AlLaFe2O6 [R3] / DFT (PBE) / magnetic moment: 0.00 μB/formula unit
YMg3AsP2 [P2_1/m, no. 11] / r²SCAN+rVV10 / total spin moment per formula unit: 0.00 μB